crystal & space group & method & remark & result \\
\hline
orthorhombic Ge₃S₈V & Immm & MACE-MPA-0 (machine-learned potential) & not the ground state & conventional cell volume 471.7 Å³; number of atoms in the cell 24; volume per atom 19.66 Å³ \\
rhombohedral B₂O₆SnZr & R3̄ & hybrid DFT (HSE06) & - & unit cell volume (hexagonal axes, Z = 3) 366.0 Å³; volume per atom 12.20 Å³ \\
orthorhombic Co₅Ga₆Os & Immm & PET-OMat-S (machine-learned potential) & - & conventional cell volume (24 atoms) 298.1 Å³ \\
rhombohedral lead metastannate & R3m & DFT (PBE) & - & unit cell volume (hexagonal axes) 216.2 Å³; number of formula units Z 3; volume per atom 14.42 Å³ \\
monoclinic Cd₄SSe₃ & Pm & PET-MAD-S 1.6+D3(BJ) (machine-learned potential) & - & unit cell volume 219.6 Å³; number of formula units Z 1 \\
monoclinic GeInN₃Zn & Cc & DFT (PBEsol) & - & cell volume V (24 atoms) 302.5 Å³ \\
monoclinic GaIn₅Se₆ & Cm & rVV10 & - & unit cell volume (24 atoms) 715.2 Å³; volume per atom 29.80 Å³ \\
cubic copper(I) phosphate & P4̄3m & MS0 & - & volume of the conventional unit cell (8 atoms) 89.75 Å³ \\
tetragonal AgCuNaPS₄ & I4̄ & DFT-LDA & - & volume of the unit cell (Z = 2) 308.4 Å³; volume per atom 19.28 Å³ \\
monoclinic Cd₄Se₅Zn & Cm & PW91 & - & unit cell volume 576.6 Å³; number of formula units Z 2 \\
tetragonal BiKO₆Zr₂ & I4̄2m & MACE-MPA-0 (machine-learned potential) & - & conventional cell volume 284.6 Å³; number of atoms in the cell 20; volume per atom 14.23 Å³ \\
trigonal Pt₂Se₆Sn & P3̄1m & optB88-vdW & - & unit cell volume (9 atoms) 223.2 Å³ \\
fluorite-type radium fluoride & - & HISS & - & unit cell volume (Z = 4) 259.9 Å³ \\
tetragonal S₂Te₃Zn₅ & I4̄m2 & PBEsol+D3(BJ) & - & unit-cell volume (20 atoms) 468.6 Å³; volume per atom 23.43 Å³ \\
monoclinic Al₂Cu₂S₃Se & C2 & hybrid DFT (HSE06) & - & conventional cell volume 311.0 Å³; number of formula units Z 2 \\
orthorhombic Au₃Sb₂ & Pbam & DFT (PBEsol) & - & unit cell volume 243.1 Å³; number of formula units Z 2 \\